formula  space group  method  result
Ga4AgCuAs2Te4  C222  HISS  cell volume 636.9 Å³; number of atoms in the cell 24
NiZnP2O7  P21/c  r²SCAN+U  cell volume (Z = 4) 475.6 Å³
SnCu2Hf2SiAs2  P-4m2  DFT-HSE06  cell volume 136.3 Å³; number of formula units Z 1
AgCu3Sc4O8  R-3m  DFT-PBEsol  cell volume (hexagonal axes, 48 atoms) 613.5 Å³; volume per atom 12.78 Å³
AlCuRu2  P4/mmm  DFT-PBEsol  cell volume 51.07 Å³; number of formula units Z 1
Pd2Y2O7  Fd-3m  DFT-r2SCAN  cell volume (Z = 8) 1044 Å³
LiGaO2 (lithium metagallate)  P41212  DFT-r2SCAN  cell volume (Z = 4) 178.2 Å³
ZrMgGd2O6  P21/c  DFT-HSE06  cell volume 249.0 Å³; number of formula units Z 2
AuKBr2  R-3m  DFT-PBEsol  cell volume (hexagonal axes) 530.0 Å³; number of formula units Z 3; volume per atom 44.17 Å³
fluorite-type PtAl2  Fm-3m  OFR2  cell volume 204.2 Å³; number of atoms in the cell 12
K4TlF5  I4  WC  cell volume 384.2 Å³; number of atoms in the cell 20
AlGaAs2  P3m1  DFT-PBEsol  cell volume 273.8 Å³; number of formula units Z 3
Au5Sn  R32  DFT (LDA)  cell volume (hexagonal axes) 316.6 Å³; number of formula units Z 3
Rh3GdSi2  P6/mmm  DFT-r2SCAN  cell volume (Z = 1) 95.88 Å³; volume per atom 15.98 Å³
CuCdMg2Ca2S6  P31m  PET-OMat-S (machine-learned potential)  cell volume 264.6 Å³; number of formula units Z 1
SiC  P3m1  DFT-PBEsol  cell volume (6 atoms) 61.89 Å³
Al3InP2As2  Cm  DFT-HSE06  cell volume 366.4 Å³; number of formula units Z 2; volume per atom 22.90 Å³
HgCl  I4/mmm  r²SCANh  cell volume (8 atoms) 226.8 Å³
Ta3Nb2Rh  P4/mmm  DFT-PBEsol  cell volume 101.3 Å³; number of formula units Z 1; volume per atom 16.89 Å³
double perovskite Ba2NaO6I  -  BEEF-vdW  cell volume (40 atoms) 605.5 Å³
wurtzite gallium(III) antimonide  P63mc  WC  cell volume 116.2 Å³; number of atoms in the cell 4
InZnPS  R3m  HSE06+D3  cell volume (hexagonal axes) 266.8 Å³; number of formula units Z 3
ZnZr4Sc  Cmmm  DFT-r2SCAN  cell volume 261.2 Å³; number of formula units Z 2; volume per atom 21.77 Å³
Ti2WZrC4  R-3m  MACE-MPA-0 (machine-learned potential)  cell volume (hexagonal axes) 263.2 Å³; number of atoms in the cell 24
Sr3AgO4  Pm-3m  DFT-r2SCAN  cell volume (8 atoms) 128.5 Å³
hexagonal lutetium manganite  P63cm  PBE0  cell volume (Z = 6) 358.5 Å³
AlGa3N3As  Pm  DFT (LDA)  cell volume 106.3 Å³; number of atoms in the cell 8; volume per atom 13.28 Å³
Cu5Cs3O4  P21/c  r²SCAN+U  cell volume 1100 Å³; number of formula units Z 4
Zn2LaGeP  Cmcm  DFT-PBEsol  cell volume (Z = 4) 397.4 Å³; volume per atom 19.87 Å³
Sn4Pt  Ccce  DFT-PBEsol  cell volume (Z = 4) 467.8 Å³
Sc2SeTe  R-3m  DFT-r2SCAN  cell volume (hexagonal axes, 12 atoms) 274.2 Å³
Sc3Al2GaN6  P3m1  OFR2  cell volume 150.0 Å³; number of atoms in the cell 12